| crystal | symmetry | theory | result |
|---|---|---|---|
| Ta2TiGe2Si4 | C222 | SevenNet-l3i5 (machine-learned potential) | cell volume V (18 atoms) 273.4 Å³; volume per atom 15.19 Å³ |
| Ba5SrZrO8 | Immm | rigid-ion Morse (force field) | conventional cell volume 615.3 Å³; number of formula units Z 2 |
| cubic caesium lead bromide | Pm-3m | r2SCAN | volume of the unit cell 210.0 Å³; number of atoms in the cell 5; volume per atom 42.00 Å³ |
| Sr4In2Zn6Sn3Ge5 | Fmm2 | PET-OMat-S (machine-learned potential) | volume of the conventional unit cell 1924 Å³; number of formula units Z 4 |
| YCuO3 | Pnma | MACE-MPA-0 (machine-learned potential) | volume of the unit cell 233.8 Å³; number of formula units Z 4 |
| BiMnO3 (bismuth manganese trioxide) | R3c | r2SCAN | volume of the unit cell (hexagonal axes) 368.1 Å³; number of formula units Z 6 |
| Mn5Ni | Pmmm | r2SCAN | unit cell volume 62.99 Å³; number of formula units Z 1; volume per atom 10.50 Å³ |
| Sc4Pt3Zn | P4/mmm | r2SCAN | unit cell volume (8 atoms) 143.1 Å³ |
| ZrHfAlC | P-3m1 | LDA | volume of the unit cell (8 atoms) 130.8 Å³ |
| Y3AsP2 | P-3m1 | r2SCAN | cell volume (6 atoms) 141.1 Å³; volume per atom 23.52 Å³ |
| SrCa2Al | P4/mmm | PET-OMat-S (machine-learned potential) | unit-cell volume 145.5 Å³; number of formula units Z 1 |
| LiBO2 (lithium metaborate) | P21/c | SevenNet-l3i5 (machine-learned potential) | unit cell volume 159.5 Å³; number of atoms in the cell 16; volume per atom 9.966 Å³ |
| Rb4PbU3O12 | Im-3m | r2SCAN | volume of the conventional unit cell 678.4 Å³; number of atoms in the cell 40 |
| CoPd2Ni | Pmm2 | MACE-MPA-0 (machine-learned potential) | unit cell volume 53.61 Å³; number of formula units Z 1 |
| SrAu2AlSn | Imm2 | r2SCAN+rVV10 | volume of the conventional unit cell (Z = 2) 229.7 Å³; volume per atom 22.97 Å³ |
| Ho2Rh3Ga5 | Ibam | r2SCAN | cell volume (Z = 4) 698.0 Å³; volume per atom 17.45 Å³ |
| LiZrNO | P-6m2 | PBEsol | cell volume 48.18 Å³; number of atoms in the cell 4; volume per atom 12.05 Å³ |
| In5AlN6 | P31m | PET-OMAD-S (machine-learned potential) | unit-cell volume (12 atoms) 174.5 Å³ |
| In4NAs3 | Cmmm | PET-OMAD-S (machine-learned potential) | volume of the unit cell (Z = 2) 321.8 Å³; volume per atom 20.11 Å³ |
| MgHg2Zn3Te6 | P3m1 | r2SCAN | cell volume 380.4 Å³; number of formula units Z 1 |
| Cs2WBr3I3 | R3m | PBE | unit cell volume (hexagonal axes) 1126 Å³; number of atoms in the cell 27 |
| MnIrCoAl | P42/mmc | r2SCAN | unit-cell volume (8 atoms) 101.3 Å³; volume per atom 12.66 Å³ |
| MgZnGe | P63/mmc | r2SCAN | unit cell volume 111.6 Å³; number of atoms in the cell 6; volume per atom 18.60 Å³ |
| ZrSn2GeO8 | Cmm2 | SevenNet-0 (machine-learned potential) | unit cell volume (Z = 2) 288.9 Å³ |
| Nb4InB2As | P-6m2 | r2SCAN | cell volume V (Z = 1) 126.1 Å³; volume per atom 15.76 Å³ |
| WN2 (tungsten dinitride) | P-6m2 | HSE06 | cell volume V 28.13 Å³; number of formula units Z 1 |
| HfW | P21/m | LDA | cell volume (4 atoms) 69.87 Å³ |
| Mg2Zn3S5 | Imm2 | PBEsol | unit cell volume 409.8 Å³; number of formula units Z 2 |
| Cu4HfTe4 | I-42m | PET-OMAD-S (machine-learned potential) | unit cell volume (18 atoms) 432.2 Å³ |
| Rh5Al | Cmmm | PBEsol | unit cell volume 162.2 Å³; number of formula units Z 2 |
| Sn5Pb3S2Se2Te4 | P1 | PBEsol | unit-cell volume 461.1 Å³; number of atoms in the cell 16 |
| LiAgB2Te4 | I-4 | revTPSS | volume of the conventional unit cell (16 atoms) 374.7 Å³ |